SnCdS2 (P4/mmm)
functional: PBEsol
cell volume (4 atoms): 86.31 Å³

K2Mg2SbBi (P4mm)
functional: HSE06
cell volume (6 atoms): 197.2 Å³